Simulation summary

When Mo₃S₃Se₂Te (space group #8) is calculated with r²SCAN+D3(BJ), the unit-cell volume is 361.3 Å³ and the number of formula units Z is 2.

When VWB₂ (space group #44) is calculated with PET-OMat-S (machine-learned potential), the volume of the unit cell (Z = 2) is 85.25 Å³.

When MgGa₂SiAs₄ (space group #39) is calculated with PBEsol, the unit cell volume is 739.0 Å³ and the number of formula units Z is 4.

We ran r²SCAN on Mn₇FePd₆Ni₂ (space group #5) (remark: not the ground state; doubtful: it relaxed to a cell whose proportions differ from the given one's by over 8%) and found that its cell volume (Z = 2) is 459.1 Å³.

We ran SG4 on HfTa4N4 (space group I4/m) and found that its unit cell volume (18 atoms) is 207.9 Å³ and its volume per atom is 11.55 Å³.

We ran AM05 on In₂AlAs₂Sb (space group #44) and found that its unit cell volume (Z = 2) is 347.6 Å³ and its volume per atom is 28.97 Å³.

We ran PBEsol on InAl₅P₂Bi₃As (space group #1) and found that its unit cell volume (24 atoms) is 646.6 Å³.

We ran LDA on AsGaAl₂N₄ (space group #6) and found that its unit cell volume is 89.63 Å³ and its number of atoms in the cell is 8.

When Ti₄SnTe₈ (space group #216) is calculated with PBEsol, the cell volume V is 1420 Å³, the number of formula units Z is 4 and the volume per atom is 27.31 Å³.

We ran r²SCAN on GeNb2O6 (space group R3) and found that its cell volume V (hexagonal axes, 81 atoms) is 1105 Å³.

When CaYNi₄ (space group #71) is calculated with r²SCAN, the unit-cell volume is 207.5 Å³ and the number of formula units Z is 2.

We ran r²SCANh on Cu₂₄PaAs₇S₃₂ (space group #111) and found that its conventional cell volume is 1175 Å³, its number of atoms in the cell is 64 and its volume per atom is 18.36 Å³.

We ran GFN1-xTB (tight binding) on GaAlInP3 (space group Cm) and found that its cell volume is 1109 Å³ and its number of formula units Z is 8.

When KY₂CuS₄ (space group #63) is calculated with HSE06, the unit cell volume (Z = 4) is 731.5 Å³ and the volume per atom is 22.86 Å³.

We ran PET-OMat-S (machine-learned potential) on HfNbSn (space group I4/mmm) and found that its cell volume is 254.1 Å³ and its number of atoms in the cell is 12.

When ZrGeTe₄ (space group #36) is calculated with optB88-vdW, the conventional cell volume (24 atoms) is 732.0 Å³.

When Sc3CoGa (space group P63/mmc) is calculated with MACE-MPA-0 (machine-learned potential), the cell volume V is 195.4 Å³ and the number of formula units Z is 2.

When W₂CrB₅ (space group #38) is calculated with r²SCAN, the unit cell volume is 143.4 Å³ and the number of atoms in the cell is 16.

When V₃C₂P (space group #194) is calculated with r²SCAN, the unit cell volume is 123.7 Å³, the number of atoms in the cell is 12 and the volume per atom is 10.31 Å³.

When V₂CrCo (space group #123) is calculated with PBEsol, the unit cell volume (Z = 1) is 46.78 Å³.

We ran r²SCAN on K₂TlInS₄ (space group #121) and found that its cell volume V is 416.5 Å³, its number of formula units Z is 2 and its volume per atom is 26.03 Å³.

When LaCoN₃ (space group #12) is calculated with r²SCAN, the cell volume V (Z = 4) is 314.2 Å³ and the volume per atom is 15.71 Å³.

We ran PBEsol on La₂O₃ (space group #115) and found that its unit cell volume (5 atoms) is 90.76 Å³ and its volume per atom is 18.15 Å³.

We ran PBE on AlN and found that its cell volume (4 atoms) is 42.44 Å³.